{"formula": "Ga₄TeSeS₂", "sg": "Cm", "xc": "r²SCAN+D3(BJ)", "unit cell volume [Å³]": 399.0, "number of formula units Z": 2}
{"formula": "La4Pt4MgCd", "sg": "C2/m", "xc": "HSE06", "unit-cell volume [Å³]": 479.2, "number of atoms in the cell": 20}
{"formula": "ReWO₆", "sg": "Fm3̄m", "xc": "r2SCAN", "unit cell volume (Z = 4) [Å³]": 428.8}
{"formula": "Cu₄Y₅Sb₃", "sg": "P3̄m1", "xc": "r2SCAN", "conventional cell volume (12 atoms) [Å³]": 288.0}
{"formula": "LiGaTe₂ (lithium gallium telluride)", "sg": "P3̄m1", "xc": "r²SCAN+rVV10", "cell volume V (8 atoms) [Å³]": 231.8, "volume per atom [Å³]": 28.98}
{"formula": "Cu₅Ir₃", "sg": "R3̄m", "xc": "r2SCAN", "cell volume V (hexagonal axes, 24 atoms) [Å³]": 307.2}
{"formula": "Mo₂NbTaP₄", "sg": "P3m1", "xc": "AM05", "unit cell volume [Å³]": 117.6, "number of formula units Z": 1}
{"formula": "IrNaS₂", "sg": "P6₃/mmc", "xc": "PBEsol", "cell volume V (8 atoms) [Å³]": 143.0, "volume per atom [Å³]": 17.88}
{"formula": "Nb₂TaN₃", "sg": "R32", "xc": "PET-MAD-S 1.6 (machine-learned potential)", "unit cell volume (hexagonal axes, Z = 3) [Å³]": 195.7}
{"formula": "Cl₃F", "sg": "Cmc2₁", "xc": "rVV10", "cell volume V (Z = 4) [Å³]": 373.0, "volume per atom [Å³]": 23.32}
{"formula": "ZrTiSe3S3", "sg": "Pm", "xc": "rVV10", "unit cell volume [Å³]": 175.2, "number of atoms in the cell": 8, "volume per atom [Å³]": 21.90}
{"formula": "langasite-type Zn₃Ba₃P₂TeO₁₄", "xc": "PBE+D3", "unit cell volume (23 atoms) [Å³]": 345.7}
{"formula": "PdPtGeSi", "sg": "Pmn2₁", "xc": "PBEsol", "volume of the conventional unit cell (8 atoms) [Å³]": 123.3}
{"formula": "Rb₃Sb₂Br₉", "sg": "P3̄m1", "xc": "rVV10", "unit cell volume (Z = 1) [Å³]": 508.1}
{"formula": "LuGe₃", "sg": "Cmcm", "xc": "PET-MAD-S 1.6 (machine-learned potential)", "cell volume [Å³]": 313.2, "number of atoms in the cell": 16}
{"formula": "In₂Cd₃Au₁₀Gd₅", "sg": "I4/mmm", "xc": "r2SCAN", "volume of the unit cell (Z = 2) [Å³]": 851.6}